First-principles data

## ordered RhSb0.75As0.25 (space group Pm, #6)
DFT (r2SCAN) results
energy above hull: 27 meV/atom
cohesive energy: 4.54 eV/atom
states at Fermi level: 0.40 per eV per atom
unenhanced Sommerfeld coefficient: 1.88 mJ/(mol K²)
density: 9.87 g/cm³
formation energy with spin-orbit coupling: -0.496 eV/atom

## intermetallic Pt4CoNi (space group P4/mmm, #123), 1 + 1 superlattice
PBEsol+DMFT results
electronic heat capacity coefficient γ: 68.46 mJ/(mol K²)

## ZnMnAsO6 (space group P-31c, #163)
r2SCAN+U results
isochoric heat capacity (50 K): 19.8 J/(mol K)
isochoric heat capacity (100 K): 58.5 J/(mol K)
isochoric heat capacity (200 K): 125.1 J/(mol K)
isochoric heat capacity (298 K): 164.7 J/(mol K)
isochoric heat capacity (600 K): 206.1 J/(mol K)
isochoric heat capacity (1000 K): 217.8 J/(mol K)

## amorphous silicon aluminum zirconium oxynitride (Si0.59Al0.3Zr0.11O1.044N0.538)
r2SCAN+rVV10 results
remark: a learned potential made the glass
vibrational entropy at 300 K: 1.56 k_B per atom
zero-point energy: 98.9 meV/atom

## scandium rhodium silicide (ScRh2Si2) (space group Fmmm, #69)
PBEsol+DMFT results
electronic heat capacity coefficient γ: 5.335 mJ/(mol K²)

## intermetallic LaScIr2Al (space group I-4m2, #119)
DFT (r2SCAN) results
energy above hull: 44 meV/atom
cohesive energy: 6.10 eV/atom
states at Fermi level: 0.61 per eV per atom
unenhanced Sommerfeld coefficient: 7.20 mJ/(mol K²)
density: 9.73 g/cm³
formation energy with spin-orbit coupling: -0.921 eV/atom

## aluminum titanium vanadium oxide (AlTi2VO6) (space group P1, #1)
r2SCAN+U results
vibrational entropy (50 K): 3 J/(mol K)
vibrational entropy (100 K): 22 J/(mol K)
vibrational entropy (200 K): 85 J/(mol K)
vibrational entropy (298 K): 149 J/(mol K)
vibrational entropy (600 K): 296 J/(mol K)
vibrational entropy (1000 K): 417 J/(mol K)

## brownmillerite-type Ca2FeGaO5
r2SCAN+U results
vibrational entropy (50 K): 9.0 J/(mol K)
vibrational entropy (100 K): 40.5 J/(mol K)
vibrational entropy (200 K): 116.1 J/(mol K)
vibrational entropy (298 K): 180.9 J/(mol K)
vibrational entropy (600 K): 317.7 J/(mol K)
vibrational entropy (1000 K): 428.4 J/(mol K)

## nickel vanadium oxide (NiVO4) (space group C2/m, #12)
PBEsol+DMFT results
electronic heat capacity coefficient γ: 16.680 mJ/(mol K²)

## sodium mercury palladium oxide (Na3Hg2PdO6) (space group C2/m, #12)
DFT (r2SCAN) results
energy above hull: 72 meV/atom
cohesive energy: 3.02 eV/atom
states at Fermi level: 0.17 per eV per atom
unenhanced Sommerfeld coefficient: 4.8 mJ/(mol K²)
density: 7.30 g/cm³
formation energy with spin-orbit coupling: -0.910 eV/atom

## intermetallic Pd2Ni (space group Immm, #71), (110)-oriented surface, 10.8 Å film
PBEsol+DMFT results
electronic heat capacity coefficient γ: 28.416 mJ/(mol K²)

## Fe3MnB2 (space group Fmm2)
PBEsol+DMFT results
electronic heat capacity coefficient γ: 86.52 mJ/(mol K²)

## gallium bismuth arsenide (Ga4BiAs3) (space group Amm2, #38)
r2SCAN+rVV10 results
energy above hull: 61 meV/atom
cohesive energy: 3.25 eV/atom
states at Fermi level: 0.01 per eV per atom
unenhanced Sommerfeld coefficient: 0.16 mJ/(mol K²)
density: 6.01 g/cm³
formation energy with spin-orbit coupling: -0.262 eV/atom

## manganese titanium sulfide (MnTi3S8) (space group R-3m, #166)
r2SCAN+rVV10 results
energy above hull: 29 meV/atom
cohesive energy: 4.88 eV/atom
states at Fermi level: 0.02 per eV per atom
unenhanced Sommerfeld coefficient: 0.6 mJ/(mol K²)
density: 3.22 g/cm³

## intermetallic Ti3Sn (space group Pm-3m, #221)
PBEsol+DMFT results
electronic heat capacity coefficient γ: 18.052 mJ/(mol K²)

## W2Co3PtNi2 (space group Pmm2), on the lattice of Fe2Co3PtNi2
PBEsol+DMFT results
electronic heat capacity coefficient γ: 19.552 mJ/(mol K²)

## TaCo (space group Pm-3m)
PBEsol+DMFT results
remark: not the ground state
electronic heat capacity coefficient γ: 13.514 mJ/(mol K²)

## CoInGe (space group Pnma)
PBEsol+DMFT at 600 K with a fixed double counting results
magnetic ions' share of the states at the poorer edge of the gap by DMFT, taken as 0 if there is no gap or a wide band sets it: 0.00 %
electronic heat capacity coefficient by DMFT: 7.08 mJ/(mol K²)

## intermetallic TiTaVIr (space group F-43m, #216)
DFT (r2SCAN) results
energy above hull: 55 meV/atom
cohesive energy: 6.67 eV/atom
states at Fermi level: 0.59 per eV per atom
unenhanced Sommerfeld coefficient: 5.52 mJ/(mol K²)
density: 12.8 g/cm³
formation energy with spin-orbit coupling: -0.569 eV/atom

## intermetallic Ba2PdSn2 (space group C2/m, #12)
DFT (r2SCAN) results
energy above hull: 81 meV/atom
cohesive energy: 3.70 eV/atom
states at Fermi level: 0.35 per eV per atom
unenhanced Sommerfeld coefficient: 4.15 mJ/(mol K²)
density: 6.22 g/cm³
formation energy with spin-orbit coupling: -0.756 eV/atom

## K2ZnBr4 (potassium tetrabromozincate) (space group P21, #4)
r2SCAN+rVV10 results
vibrational entropy (50 K): 72.8 J/(mol K)
vibrational entropy (100 K): 156.8 J/(mol K)
vibrational entropy (200 K): 263.9 J/(mol K)
vibrational entropy (298 K): 331.1 J/(mol K)
vibrational entropy (600 K): 451.5 J/(mol K)
vibrational entropy (1000 K): 540.4 J/(mol K)

## cesium cobalt oxide (Cs2CoO3) (space group Cmce, #64)
r2SCAN+U results
vibrational entropy (50 K): 35.4 J/(mol K)
vibrational entropy (100 K): 81.6 J/(mol K)
vibrational entropy (200 K): 150.0 J/(mol K)
vibrational entropy (298 K): 198.6 J/(mol K)
vibrational entropy (600 K): 294.0 J/(mol K)
vibrational entropy (1000 K): 367.8 J/(mol K)

## RhPtNi2 (space group P4mm), (110) surface, 7.5 Å film
PBEsol+DMFT results
electronic heat capacity coefficient γ: 39.760 mJ/(mol K²)

## HfZr3C4 (space group Pm-3m)
DFT-PBEsol results
mean linear thermal expansion coefficient at 300 K: 5.426 10⁻⁶/K
mean Grüneisen parameter at 300 K: 1.587
heat capacity at constant pressure at 300 K: 151.52 J/(mol K)
entropy at 298.15 K: 136.88 J/(mol K)

## PtSbSe (space group P3m1, #156)
DFT (r2SCAN) results
energy above hull: 104 meV/atom
cohesive energy: 3.97 eV/atom
states at Fermi level: 0.40 per eV per atom
unenhanced Sommerfeld coefficient: 2.85 mJ/(mol K²)
density: 9.94 g/cm³
formation energy with spin-orbit coupling: -0.375 eV/atom

## Co4CuSn5 (space group P4/mmm)
PBEsol+DMFT results
electronic heat capacity coefficient γ: 39.68 mJ/(mol K²)

## La4Bi2PTe (space group P2/m, #10)
r2SCAN+rVV10 results
energy above hull: 51 meV/atom
cohesive energy: 5.07 eV/atom
states at Fermi level: 0.31 per eV per atom
unenhanced Sommerfeld coefficient: 5.84 mJ/(mol K²)
density: 7.05 g/cm³
formation energy with spin-orbit coupling: -1.554 eV/atom

## NiAs-type nickel(II) telluride (NiTe) (space group P63/mmc, #194)
DFT (r2SCAN) results
isochoric heat capacity (50 K): 20.6 J/(mol K)
isochoric heat capacity (100 K): 38.4 J/(mol K)
isochoric heat capacity (200 K): 46.6 J/(mol K)
isochoric heat capacity (298 K): 48.4 J/(mol K)
isochoric heat capacity (600 K): 49.4 J/(mol K)
isochoric heat capacity (1000 K): 49.8 J/(mol K)
observed: heat capacity = 12.5 cal/(mol K) (298 K)

## delafossite silver aluminum oxide (AgAlO2) (space group R-3m, #166), at 12 GPa
DFT (r2SCAN) results
lowest optical phonon at the zone centre (negative if imaginary): 87.51 cm⁻¹
thermal expansion coefficient across the c axis at 300 K: 6.168 10⁻⁶/K
heat capacity at constant pressure at 300 K: 69.76 J/(mol K)
entropy at 298.15 K: 64.56 J/(mol K)

## Ti6In2O (space group P-3m1), started as P-3m1
PBEsol+DMFT results
electronic heat capacity coefficient γ: 31.887 mJ/(mol K²)

## Pt2B (space group Pnnm)
r2SCAN, harmonic results
ratio of the lowest phonon gap's upper edge to its lower (1 if there is no gap) by r2SCAN: 1.75
zero-point energy by r2SCAN: 44.3 meV per atom
vibrational entropy at 298 K by r2SCAN: 97.2 J/(mol K)

## amorphous ZnInGaOx (Zn:In:Ga = 49:35:16)
r2SCAN+rVV10 results
remark: a learned potential made the glass
vibrational entropy at 300 K: 2.71 k_B per atom
zero-point energy: 60.3 meV/atom